Calculated properties

DFT (r2SCAN) gives Rb3PdF6 [P21/c, no. 14] an energy above hull (E_hull) of 14 meV atom⁻¹, a cohesive energy of 3.61 eV/atom and a theoretical density of 4.18 g/cm^3. DFT (r2SCAN) predicts that AlGeO3 [P-31m, no. 162] has an energy above hull (E_hull) of 19 meV atom⁻¹, a cohesive energy of 5.66 eV/atom and a theoretical density of 4.21 g/cm^3. r2SCAN+U gives Fr2CeAgBr6 [Fm-3m, no. 225] an energy above hull (E_hull) of 0.0 meV atom⁻¹ and a theoretical density of 5.12 g/cm^3. r2SCAN+U predicts that Ba4Fe4O11 [P1, no. 1] has an energy above hull (E_hull) of 14 meV atom⁻¹ and a theoretical density of 5.95 g/cm^3.